{"compound": "Nb40Rb2Sb11Te4I2", "space_group": "No. 44", "method": "r2SCAN+rVV10", "cell volume V [Å³]": 2537, "number of atoms in the cell": 118}